Crystal & Symmetry & Functional & Result \\
\hline
rhombohedral Ni$_{2}$Cu$_{6}$Au & R$\bar{3}$m, #166 & DFT (r2SCAN) & imaginary part of the interband dielectric function at 3 eV 8.6; imaginary part of the interband dielectric function at 5 eV 5.2 \\
cubic TiV$_{2}$Ir & F$\bar{4}$3m, #216 & DFT (r2SCAN) & imaginary part of the interband dielectric function at 0.5 eV 62; imaginary part of the interband dielectric function at 0.75 eV 47; imaginary part of the interband dielectric function at 1 eV 39; imaginary part of the interband dielectric function at 1.25 eV 33; imaginary part of the interband dielectric function at 1.5 eV 36; imaginary part of the interband dielectric function at 2 eV 33 \\
tetragonal Zr$_{3}$Mn & P4/mmm, #123 & DFT (r2SCAN) & imaginary part of the interband dielectric function at 3 eV 14; imaginary part of the interband dielectric function at 5 eV 8.9 \\
LaCuGa11 & C2/m & DFT (r2SCAN) & imaginary part of the interband dielectric function at 0.5 eV 183; imaginary part of the interband dielectric function at 0.75 eV 136; imaginary part of the interband dielectric function at 1 eV 103; imaginary part of the interband dielectric function at 1.25 eV 74; imaginary part of the interband dielectric function at 1.5 eV 57; imaginary part of the interband dielectric function at 2 eV 32 \\
monoclinic AgSnTe$_{3}$ & C2/m, #12 & r2SCAN+rVV10 & imaginary part of the interband dielectric function at 3 eV 9.5; imaginary part of the interband dielectric function at 5 eV 8.2 \\
ZrPt5Al & P4/mmm & DFT (r2SCAN) & imaginary part of the interband dielectric function at 3 eV 24; imaginary part of the interband dielectric function at 5 eV 9.1 \\
monoclinic Y$_{3}$Mg$_{4}$Cu$_{2}$ & C2/m, #12 & DFT (r2SCAN) & imaginary part of the interband dielectric function at 0.5 eV 90; imaginary part of the interband dielectric function at 0.75 eV 49; imaginary part of the interband dielectric function at 1 eV 39; imaginary part of the interband dielectric function at 1.25 eV 27; imaginary part of the interband dielectric function at 1.5 eV 21; imaginary part of the interband dielectric function at 2 eV 15 \\
orthorhombic La$_{2}$NiPtSi$_{4}$ & Amm2, #38 & DFT (r2SCAN) & imaginary part of the interband dielectric function at 3 eV 9.6; imaginary part of the interband dielectric function at 5 eV 9.8 \\
TiMnPt2 & P4/mmm & DFT (r2SCAN) & imaginary part of the interband dielectric function at 0.5 eV 20; imaginary part of the interband dielectric function at 0.75 eV 18; imaginary part of the interband dielectric function at 1 eV 18; imaginary part of the interband dielectric function at 1.25 eV 21; imaginary part of the interband dielectric function at 1.5 eV 29; imaginary part of the interband dielectric function at 2 eV 40 \\
orthorhombic ScNiB$_{3}$ & Cmcm, #63 & DFT (r2SCAN) & imaginary part of the interband dielectric function at 0.5 eV 29; imaginary part of the interband dielectric function at 0.75 eV 38; imaginary part of the interband dielectric function at 1 eV 27; imaginary part of the interband dielectric function at 1.25 eV 26; imaginary part of the interband dielectric function at 1.5 eV 32; imaginary part of the interband dielectric function at 2 eV 20 \\
LaScPd2 & R-3m & DFT (r2SCAN) & imaginary part of the interband dielectric function at 3 eV 11; imaginary part of the interband dielectric function at 5 eV 8.1 \\
ThInH & Cmcm & DFT (r2SCAN) & imaginary part of the interband dielectric function at 3 eV 12; imaginary part of the interband dielectric function at 5 eV 7.9 \\